Simulation summary

Calculations on CuGaTeS (Cc, #9) with DFT-r2SCAN yield a conventional cell volume of 361.8 Å³, a number of formula units Z of 4 and a volume per atom of 22.61 Å³. With DFT-r2SCAN, we obtain for V₄₈Ga₁₅BC₁₅O (P1, #1) a unit cell volume (80 atoms) of 948.0 Å³. With DFT-r2SCAN, we obtain for BaRh₂Pb (R3̄m, #166) a volume of the unit cell (hexagonal axes, Z = 9) of 802.1 Å³. With PET-OMat-S (machine-learned potential), we obtain for TaCoNiTi (F4̄3m, #216) a volume of the conventional unit cell (16 atoms) of 222.9 Å³ and a volume per atom of 13.93 Å³.